Task: estimate the r2SCAN+rVV10 result for P2SeSr4 [Fd-3m] (at 300 K).
Answer: median mean free path Λ of thermal energy carriers 36 nm, median phonon group velocity (heat-carrying modes) 1.9 km/s and median τ of heat-carrying phonons 17 ps

Task: estimate the r2SCAN, intrinsic part, bands filled at 300 K result for C6HfTa11 [P-3m1].
Answer: unconventional spin Hall conductivity (r²SCAN, spin polarisation along the spin flow) 72 ħ/e S/cm and r2SCAN SHC -1263 ħ/e S/cm

Q: What does r2SCAN give for AlSc3Zn3 [Imm2]?
A: The total magnetic moment per atom is 0.14 μ_B/atom.

Q: What does r2SCAN give for Al3O3N [Pnma]?
A: The specific heat at constant volume at 298 K is 0.770 kJ/(kg K).

Task: estimate the r2SCAN+rVV10 result for Pb3O2Se [Cmcm].
Answer: total magnetic moment per atom 0.00 μ_B/atom

Task: estimate the r2SCAN result for Sc2Co12Si7 [P-6].
Answer: enthalpy of formation -0.47 eV per atom

Task: estimate the r2SCAN result for Ce2N4PrTb [P2/m].
Answer: net magnetic moment excluding the Pr and Tb 4f moments 0.00 μB per formula unit

Q: What does r2SCAN+rVV10 give for C10H26O6P2Sn [P-1]?
A: The energy separation between the two highest valence bands is 0.03 eV.

Q: What does r2SCAN give for ordered HfGa0.5Al0.5 [P21/m]?
A: The bulk elastic modulus is 127 GPa.

Task: estimate the r2SCAN+rVV10 shifted to the HSE06 gap result for GeK2NpS4 [P2/m].
Answer: computed offset of the absorption onset above the band gap 0.07 eV, direct-transition absorption onset at α = 10 × 10⁴ cm⁻¹ 3.55 eV, linear absorption coefficient (direct transitions, 589 nm) 4.1 per μm and ideal PCE at 0.5 μm absorber thickness (direct transitions only) 26.0 %

Task: estimate the r2SCAN + spin-orbit coupling result for 3R-CuO2Rh (remark: The undoped crystal's own electrons and holes change the coefficient by 10 μV/K or more up to 10¹⁹ per cm³ at 900 K, and the second set's often at heavier doping and lower temperature too. Those values, of which some even have their sign reversed, hang on the gap, and on giving electrons and holes the same relaxation time. r2SCAN usually makes a gap too narrow. HSE06 gives these bands a gap of 2.26 eV).
Answer: intrinsic Saa(600 K) -431 μV K⁻¹, intrinsic Saa(900 K) -308 μV K⁻¹, Seebeck coefficient along c at zero doping and T = 600 K -812 μV K⁻¹ and Seebeck coefficient along c at zero doping and T = 900 K -578 μV K⁻¹

Q: What does r2SCAN+rVV10 give for LiAl(SO3)2·10H2O [P1]?
A: The total magnetic moment per atom is 0.00 μ_B/atom.